Computed values

MgRu2P (Cmcm, No. 63) was studied in r2SCAN, Reuss's bound at 300 K, where its bulk modulus (Reuss bound) at 300 K calculated with r²SCAN equals 145.9 GPa.
magnesium thioaluminate (MgAl2S4) (Imma, No. 74) was studied in r2SCAN, Reuss's bound at 300 K, where its bulk modulus (Reuss bound) at 300 K calculated with r²SCAN equals 32.9 GPa.
BeGaBO4 (R-3, No. 148) was studied in r2SCAN, Reuss's bound at 300 K, where its bulk modulus (Reuss bound) at 300 K calculated with r²SCAN equals 184.7 GPa.